- hexagonal Sc4SbS3 (10-10) in P6_3/mmc, outermost layer Sc2SbS2, subsurface Sc4S2: DFT-r2SCAN work function 3.83 eV
- hexagonal LaPtPdIn in P-6m2, Au_Pt, site fraction 1/8: BLYP (remark: doubtful: it includes the strain energy of another functional's geometry) substitution energy E_sub 0.53 eV
- MgIrZn2 in I4/mmm: DFT-r2SCAN bulk modulus K 137 GPa
- tetragonal Sc2Pd3Ag in P4mm, biaxially strained by +2% in the (001) plane: DFT-PBEsol atomic volume 17.1 Å3/atom